DFT results

Crystal; Symmetry; Method; Remark; Result
orthorhombic CoYSr2O5; Pbcm; r²SCAN+U; -; unit-cell volume (36 atoms) 500.4 Å³
orthorhombic AgCoFe2; Pmmm; PBE; -; "unit-cell volume 53.11 Å³; number of formula units Z 1"
orthorhombic ZnMgSe2; Pmn2_1; SevenNet-0+D3(BJ) (machine-learned potential); -; "unit-cell volume 194.4 Å³; number of formula units Z 2"
trigonal ordered Mg0.25Zn0.75S0.25Se0.75; P3m1; PET-MAD-S 1.6 (machine-learned potential); -; "unit-cell volume 182.3 Å³; number of atoms in the cell 8"
monoclinic ZnCs2O2; P2_1/c; r²SCAN; -; unit-cell volume (Z = 4) 487.0 Å³
monoclinic ordered Hf0.5Ti0.5Si0.5Ge0.5; Pm; PBE; -; unit-cell volume (8 atoms) 133.5 Å³
tetragonal LiKTe; P4/nmm; PBEsol; -; "unit-cell volume 173.4 Å³; number of formula units Z 2"
hexagonal ordered Cd0.5Zn0.5O; P6_3/mmc; PBEsol; -; unit-cell volume (8 atoms) 121.3 Å³
hexagonal LiGeN; P6_3mc; MACE-MPA-0 (machine-learned potential); -; "unit-cell volume 75.46 Å³; number of formula units Z 2; volume per atom 12.58 Å³"
hexagonal Ta3WV2C6; P-6; PET-OMAD-S (machine-learned potential); -; unit-cell volume (Z = 1) 130.4 Å³
monoclinic lutetium oxyfluoride; P2_1/c; r²SCAN; -; "unit-cell volume 159.6 Å³; number of formula units Z 4"
cubic europium(II,III) sulfide; I-43d; BLYP; -; "unit-cell volume (Z = 4) 676.8 Å³; volume per atom 24.17 Å³"
tetragonal PbGeO4; I4_1md; PBEsol; -; "unit-cell volume (24 atoms) 282.9 Å³; volume per atom 11.79 Å³"
orthorhombic Mo4WNb; Cmm2; HSE06; -; "unit-cell volume 189.8 Å³; number of formula units Z 2; volume per atom 15.81 Å³"
trigonal Ga2K2As2O7; P-31c; r²SCAN+rVV10; -; "unit-cell volume (26 atoms) 423.3 Å³; volume per atom 16.28 Å³"
monoclinic KSi2O2F5; C2; PBE; -; "unit-cell volume (40 atoms) 682.8 Å³; volume per atom 17.07 Å³"
triclinic ordered AgCd0.5Zn1.5GaS4; P1; r²SCAN; -; unit-cell volume (16 atoms) 339.7 Å³
monoclinic BiSbSeTe2; P2/m; PET-OMAD-S+D3(BJ) (machine-learned potential); -; "unit-cell volume 289.2 Å³; number of formula units Z 2"
monoclinic C22H28N2O2S2; C2; r²SCAN+rVV10; -; "unit-cell volume (112 atoms) 1017 Å³; volume per atom 9.080 Å³"
tetragonal InAu2Ti3; P4/mmm; HSE06; doubtful; "unit-cell volume 106.0 Å³; number of formula units Z 1"
tetragonal ordered W0.5Mo0.5Pt; I4/mmm; r²SCAN; -; unit-cell volume (8 atoms) 121.7 Å³
YAuAgIn; F-43m; revTPSS; -; "unit-cell volume (Z = 4) 326.6 Å³; volume per atom 20.41 Å³"
Ga4Te; P-421c; PET-OMat-S (machine-learned potential); doubtful: it relaxed to a cell whose proportions differ from the given one's by over 8%; unit-cell volume (10 atoms) 230.5 Å³
YCo3B2; P6/mmm; PBEsol; -; "unit-cell volume 63.09 Å³; number of formula units Z 1"